PBEsol+DMFT at 600 K with U = 5 eV and no U on the anions run on hematite (Fe2O3), u: 5.0, double counting: following, bands: pbesol, kelvin: 600, wavelength: 633 finished: E_g from paramagnetic DMFT optics = 2.0 eV, DMFT reflectance at 633 nm = 19 %, absorption coefficient at a wavelength of 633 nm from dynamical mean-field theory = 0.0 per μm, DMFT absorption onset (α = 5 μm⁻¹) in the insulating state = 2.1 eV, DMFT solar absorptance of an insulating film 200 nm thick = 31 %; vs measured: Fe2O3 (α, corundum type, R-3c): band gap = 2.1 eV